{"formula": "Sc4Rh3Ge4", "sg": "C2/m", "xc": "r2SCAN", "ρ [g/cm³]": 6.92, "energy above the lowest-energy combination of other phases [meV atom⁻¹]": 31, "cohesive energy [eV/atom]": 5.35, "electronic DOS g(EF) [per eV per atom]": 0.59}
{"formula": "MgGa2Te4", "sg": "R-3m", "xc": "vdW-DF3-opt2", "ρ [g/cm³]": 5.21, "electronic DOS g(EF) [per eV per atom]": 0.038}
{"formula": "layered perovskite Sr2MoO4", "xc": "r2SCAN+rVV10", "ρ [g/cm³]": 5.66, "energy above the lowest-energy combination of other phases [meV atom⁻¹]": -6, "cohesive energy [eV/atom]": 5.85, "electronic DOS g(EF) [per eV per atom]": 0.14}
{"formula": "trirutile-type LiV2F6", "xc": "r2SCAN+rVV10", "ρ [g/cm³]": 3.74, "cohesive energy [eV/atom]": 5.12, "electronic DOS g(EF) [per eV per atom]": 0.30}
{"formula": "Cs2LiLuF6", "sg": "Fm-3m", "xc": "r2SCAN", "ρ [g/cm³]": 5.56, "cohesive energy [eV/atom]": 4.83}
{"formula": "cubic Li3Sb", "xc": "r2SCAN", "ρ [g/cm³]": 3.38, "energy above the lowest-energy combination of other phases [meV atom⁻¹]": 10, "cohesive energy [eV/atom]": 2.55, "experimental value": "density = 3.29 g/cm³ (β)"}
{"formula": "Tm3ScS6", "sg": "R3", "xc": "r2SCAN", "ρ [g/cm³]": 5.07}
{"formula": "CsEuI3", "sg": "Pnma", "xc": "PBE", "ρ [g/cm³]": 4.36, "energy above the lowest-energy combination of other phases [meV atom⁻¹]": -11, "cohesive energy [eV/atom]": 2.94}
{"formula": "CaP2O6", "sg": "P1", "xc": "r2SCAN", "ρ [g/cm³]": 2.27, "cohesive energy [eV/atom]": 5.52, "experimental value": "CaP2O6 (phase not stated): density = 2.82 g/cm³ (298 K)"}
{"formula": "BaPr3Ni4", "sg": "P2_1/m", "xc": "r2SCAN", "ρ [g/cm³]": 6.84, "energy above the lowest-energy combination of other phases [meV atom⁻¹]": 79, "electronic DOS g(EF) [per eV per atom]": 0.73}
{"formula": "RbVMo2O8", "sg": "P-3m1", "xc": "r2SCAN+U", "ρ [g/cm³]": 3.60, "energy above the lowest-energy combination of other phases [meV atom⁻¹]": 1}
{"formula": "Cs2MgF4", "sg": "I4/mmm", "xc": "r2SCAN", "ρ [g/cm³]": 4.72, "cohesive energy [eV/atom]": 4.28}
{"formula": "PbS", "sg": "Cmcm", "xc": "r2SCAN", "ρ [g/cm³]": 7.44, "energy above the lowest-energy combination of other phases [meV atom⁻¹]": 21, "cohesive energy [eV/atom]": 3.53, "experimental value": "PbS (Fm-3m): cohesive energy = 574.2 kJ/mol (298 K); PbS (cubic, Fm-3m): density = 7500 kg/m³ (299 K)"}
{"formula": "Mn2Cr3MoO8", "sg": "R-3m", "xc": "r2SCAN+U", "ρ [g/cm³]": 5.18}
{"formula": "KCaSb", "sg": "P6_3/mmc", "xc": "r2SCAN", "ρ [g/cm³]": 3.48, "energy above the lowest-energy combination of other phases [meV atom⁻¹]": 66, "cohesive energy [eV/atom]": 2.75}
{"formula": "Ba2CeLuO6", "sg": "Pm", "xc": "r2SCAN", "ρ [g/cm³]": 6.69, "energy above the lowest-energy combination of other phases [meV atom⁻¹]": 70, "cohesive energy [eV/atom]": 6.15}
{"formula": "Pb3WO6", "sg": "P1", "xc": "r2SCAN", "ρ [g/cm³]": 9.38, "cohesive energy [eV/atom]": 5.04}
{"formula": "CaZn2In", "sg": "Pmma", "xc": "r2SCAN", "ρ [g/cm³]": 5.68, "energy above the lowest-energy combination of other phases [meV atom⁻¹]": 32, "cohesive energy [eV/atom]": 2.22, "electronic DOS g(EF) [per eV per atom]": 0.33}
{"formula": "RaHfF6", "sg": "R-3", "xc": "r2SCAN+rVV10", "ρ [g/cm³]": 7.09, "energy above the lowest-energy combination of other phases [meV atom⁻¹]": -42, "cohesive energy [eV/atom]": 5.90}
{"formula": "K2TlGdO4", "sg": "R-3m", "xc": "r2SCAN", "ρ [g/cm³]": 6.46, "energy above the lowest-energy combination of other phases [meV atom⁻¹]": 2, "cohesive energy [eV/atom]": 4.44}
{"formula": "NaAgHgO2", "sg": "I4mm", "xc": "r2SCAN", "ρ [g/cm³]": 7.74, "energy above the lowest-energy combination of other phases [meV atom⁻¹]": 66, "cohesive energy [eV/atom]": 2.69, "electronic DOS g(EF) [per eV per atom]": 0.08}
{"formula": "InPd", "sg": "P-6m2", "xc": "PBEsol", "ρ [g/cm³]": 10.29, "average nearest-neighbor distance [angstrom]": 2.757, "cell parameter a [angstrom]": 3.156, "cell length c [angstrom]": 4.139, "mean bond length between the In site and its 12 nearest neighbours [angstrom]": 2.957}
{"formula": "RbGeCl3", "sg": "R3m", "xc": "r2SCAN+rVV10", "ρ [g/cm³]": 2.98, "energy above the lowest-energy combination of other phases [meV atom⁻¹]": 36, "cohesive energy [eV/atom]": 3.29}
{"formula": "SrEuGe2", "sg": "Amm2", "xc": "r2SCAN", "ρ [g/cm³]": 5.79, "energy above the lowest-energy combination of other phases [meV atom⁻¹]": 16, "cohesive energy [eV/atom]": 3.68, "electronic DOS g(EF) [per eV per atom]": 0.47}
{"formula": "Rb4Sn9", "sg": "I4mm", "xc": "r2SCAN", "ρ [g/cm³]": 4.28, "energy above the lowest-energy combination of other phases [meV atom⁻¹]": -10, "cohesive energy [eV/atom]": 2.75}
{"formula": "ThO(CN2)", "sg": "P2_1/m", "xc": "r2SCAN", "ρ [g/cm³]": 7.33, "cohesive energy [eV/atom]": 6.93}
{"formula": "CsGa19Ge17Te18", "sg": "R3m", "xc": "r2SCAN+rVV10", "ρ [g/cm³]": 4.60, "energy above the lowest-energy combination of other phases [meV atom⁻¹]": 22, "cohesive energy [eV/atom]": 3.43}
{"formula": "K2CoCl6", "sg": "Fm-3m", "xc": "PBE", "ρ [g/cm³]": 2.48, "energy above the lowest-energy combination of other phases [meV atom⁻¹]": -11, "cohesive energy [eV/atom]": 2.90, "electronic DOS g(EF) [per eV per atom]": 1.18}
{"formula": "CoIn2", "sg": "Fddd", "case": "no spin", "xc": "PBE", "ρ [g/cm³]": 8.57, "cohesive energy [eV/atom]": 3.18, "electronic DOS g(EF) [per eV per atom]": 0.84, "experimental value": "CoIn2 (CuMg2 type, Fddd): density = 8.68 g/cm³"}
{"formula": "IrGaGe", "sg": "F-43m", "xc": "r2SCAN", "ρ [g/cm³]": 10.83, "cohesive energy [eV/atom]": 4.91, "electronic DOS g(EF) [per eV per atom]": 0.55}
{"formula": "NaNbO3", "sg": "Pmc21", "xc": "r2SCAN+rVV10", "ρ [g/cm³]": 4.64, "energy above the lowest-energy combination of other phases [meV atom⁻¹]": -51, "cohesive energy [eV/atom]": 6.07, "experimental value": "NaNbO3 (orthorhombic, Pbcm): density = 4.55 g/cm³"}
{"formula": "CsAlF4", "sg": "P4/nbm", "xc": "PBE", "ρ [g/cm³]": 3.02, "energy above the lowest-energy combination of other phases [meV atom⁻¹]": 27, "cohesive energy [eV/atom]": 4.78}